DFT results

We ran r2SCAN with HSE06 band edges on crystalline MoTaC2 on amorphous ZrO2 with 4.5 O/nm² between them (remark: a learned potential made the glass; doubtful) and found that its hole barrier is 3.932 eV.
We ran r2SCAN with hybrid band edges on an amorphous Zr0.7Si0.3O1.45N0.36 gate dielectric on GaN (remark: a learned potential made the glass) and found that its hole barrier is 0.182 eV.